Computed values

r2SCAN gives Y2W3O12 (space group Pba2) a cell volume (68 atoms) of 1142 Å³.
PBEsol gives Nb3W2Mo2 intermetallic (space group R-3m) a cell volume (hexagonal axes, Z = 3) of 340.5 Å³ and a volume per atom of 16.22 Å³.
r²SCAN+U+rVV10 gives Ga2TiO4Se (space group I222) a unit cell volume (Z = 8) of 851.8 Å³.
r2SCAN predicts that olivine-type Mg2SiS4 (space group Pnma) has a cell volume V (28 atoms) of 558.0 Å³.
r2SCAN gives TiHf3B4 (titanium hafnium boride) (space group Pmm2) a unit-cell volume of 98.91 Å³, a number of formula units Z of 1 and a volume per atom of 12.36 Å³.
r2SCAN gives PdPtSn intermetallic (space group P21/m) a volume of the unit cell of 105.1 Å³ and a number of formula units Z of 2.
PBEsol predicts that ordered In0.5Al0.5N (space group P3m1) has a unit-cell volume of 51.45 Å³ and a number of atoms in the cell of 4.
optB88-vdW gives Pt3Pd5 intermetallic (space group R-3m) a cell volume (hexagonal axes) of 369.6 Å³ and a number of atoms in the cell of 24.
r2SCAN predicts that Y4C5 (yttrium carbide) (space group Pbam) has a volume of the unit cell (18 atoms) of 289.6 Å³ and a volume per atom of 16.09 Å³.
PBEsol predicts that InAl3P2Sb2 (space group P3m1) has a volume of the unit cell of 206.9 Å³ and a number of formula units Z of 1.
PBEsol predicts that ordered W0.5Mo0.5Al5 (space group P312) has a unit cell volume (12 atoms) of 181.9 Å³.
r2SCAN predicts that In3O4 (indium oxide) (space group P-3) has a unit cell volume of 849.2 Å³ and a number of atoms in the cell of 63.
r2SCAN gives ZnPt(CN)4 (zinc platinocyanide) (space group I-4m2) a cell volume of 363.0 Å³ and a number of formula units Z of 2.
r2SCAN gives Fe2TiSi (space group P4/mmm) a conventional cell volume (4 atoms) of 45.16 Å³.
Stillinger-Weber (force field) gives Hg8SSe4Te3 (space group P3m1) a unit cell volume of 475.1 Å³ and a number of formula units Z of 1.
SevenNet-l3i5 (machine-learned potential) gives MgZnSi2P3N (space group P1) a unit-cell volume (16 atoms) of 282.0 Å³ and a volume per atom of 17.63 Å³.
PET-MAD-S 1.6+D3(BJ) (machine-learned potential) gives cyclohexaselenium (elemental selenium) (remark: doubtful: it relaxed to a cell whose proportions differ from the given one's by over 8%) a unit-cell volume (hexagonal axes) of 495.6 Å³, a number of atoms in the cell of 18 and a volume per atom of 27.53 Å³.
EAM (force field) predicts that Pt8PdCu2 intermetallic (space group C2/m) has a cell volume V (Z = 2) of 312.6 Å³ and a volume per atom of 14.21 Å³.
r²SCAN+rVV10 gives PtTe (platinum telluride) (space group R-3m) a cell volume V (hexagonal axes) of 275.0 Å³, a number of formula units Z of 6 and a volume per atom of 22.92 Å³.
r²SCAN+D4 gives Ga3AlAs4 (gallium aluminum arsenide) (space group P-4m2) a conventional cell volume of 180.3 Å³ and a number of formula units Z of 1.
PBEsol predicts that Sr2ZnCdO2Te2 (space group Cm) has a unit cell volume of 389.1 Å³ and a number of formula units Z of 2.
optB86b-vdW gives In3Se4 (space group R-3m) a unit cell volume (hexagonal axes, 21 atoms) of 533.8 Å³ and a volume per atom of 25.42 Å³.
OFR2 predicts that VO (vanadium(II) oxide) (space group P4/nmm) has a unit-cell volume of 34.97 Å³, a number of atoms in the cell of 4 and a volume per atom of 8.742 Å³.
r2SCAN predicts that KHO (space group P21) has a cell volume of 81.49 Å³ and a number of atoms in the cell of 6.